Simulation summary

Crystal	Space group	Method	Result
silver gold tin phosphide (Ag3Au3Sn10P12)	R3m	r2SCAN+rVV10	unit cell volume (hexagonal axes) 1903 Å³; number of formula units Z 3
Li-Mg compound Li8Mg	I4/mmm	r2SCAN	conventional cell volume 373.9 Å³; number of atoms in the cell 18; volume per atom 20.77 Å³
strontium zinc antimonide (Sr2ZnSb2)	Cmc21	PBEsol	volume of the conventional unit cell 621.4 Å³; number of atoms in the cell 20
AlAgHBr3	P1	HSE06	cell volume 194.3 Å³; number of atoms in the cell 6
In2Ga3As4Sb	Cm	r2SCAN	cell volume 522.1 Å³; number of atoms in the cell 20
α-NiS	P63/mmc	r2SCAN	volume of the unit cell 52.61 Å³; number of atoms in the cell 4
Ag5PS4	Cmc21	SevenNet-0 (machine-learned potential)	volume of the unit cell (40 atoms) 907.1 Å³; volume per atom 22.68 Å³
Cd4TeSe3	I-42m	r2SCAN+rVV10	cell volume 477.8 Å³; number of formula units Z 2